Computed values

## Si (100) (Fd-3m) with a Ga₂S₃ (010) (Cc) overlayer
r²SCAN+rVV10 results
minimum interfacial distance: 2.19 Å

## ErAuSn (110) (F-43m) with a Mo (110) (Im-3m) overlayer
r²SCAN+rVV10 results
minimum interfacial distance: 2.74 Å
interfacial dipole shift: 0.70 eV

## P63/mcm Hf5Al3N(10-10) on Fd-3m CoCr2O4(110)
r²SCAN+rVV10 results
minimum interfacial distance: 2.15 Å
interfacial dipole shift: 0.52 eV

## CdSe (110) (F-43m) with a MoO₂ (100) (P4₂/mnm) overlayer
r²SCAN+rVV10 results
minimum interfacial distance: 2.19 Å
interfacial dipole shift: -0.19 eV

## ZnSe (100) (F-43m) with an AlInP₂ (001) (P-4m2) [zincblende (100)] overlayer, coincidence cell 2
r²SCAN+rVV10 results
minimum distance across the interface: 2.32 Å

## Y₂SiO₅ (10-1) (C2/c) with a PtTe₂ (0001) (P-3m1) overlayer
r²SCAN+rVV10 results
minimum interfacial distance: 2.93 Å
interfacial dipole shift: -0.33 eV

## ScPdSb (110) (F-43m) with a PdTe₂ (0001) (P-3m1) overlayer
r²SCAN+rVV10 results
minimum interfacial distance: 2.69 Å
interfacial dipole shift: 0.781 eV

## HfZrO₄ (001) (P-1) [baddeleyite (001)] with a TaP (001) (I4₁md) overlayer
r²SCAN+rVV10 results
minimum interfacial distance: 1.98 Å

## As₂Se₃ (010) (P2₁/c) with a Hf (10-11) (P6₃/mmc) overlayer, coincidence cell 2
r²SCAN+rVV10 results
minimum interfacial distance: 2.55 Å
interfacial dipole shift: -0.497 eV

## WO₃ (001) (P4/nmm) with a Pt (100) (Fm-3m) overlayer
r²SCAN+rVV10 results
minimum interfacial distance: 2.01 Å
interfacial dipole shift: -0.82 eV

## Cu₂ZnGeTe₄ (001) (I-4) with a ThP (100) (Fm-3m) overlayer
r²SCAN+rVV10 results
minimum interfacial distance: 2.88 Å
interfacial dipole shift: -2.31 eV

## Cmcm ZrGe2(021) on C2/c ZnSiO3(010)
r²SCAN+rVV10 results
minimum interfacial distance: 2.17 Å
interfacial dipole shift: 0.27 eV

## HgCdTe₂ (100) (P-4m2) [zincblende (110)] with a CoSn (0001) (P6/mmm) overlayer
r²SCAN+rVV10 results
minimum interfacial distance: 2.42 Å
interfacial dipole shift: 0.40 eV

## AlF₃ (0001) (R-3c) with a CuAl (10-1) (C2/m) overlayer
r²SCAN+rVV10 results
minimum interfacial distance: 1.79 Å
interfacial dipole shift: -2.54 eV

## P63/mmc Nb2AlC(0001) on P-1 HfZrO4(001) [baddeleyite (001)]
r²SCAN+rVV10 results
minimum interfacial distance: 2.00 Å
interfacial dipole shift: 0.81 eV

## SiO₂ (100) (I-42d) with a Rh (111) (Fm-3m) overlayer
r²SCAN+rVV10 results
minimum interfacial distance: 2.08 Å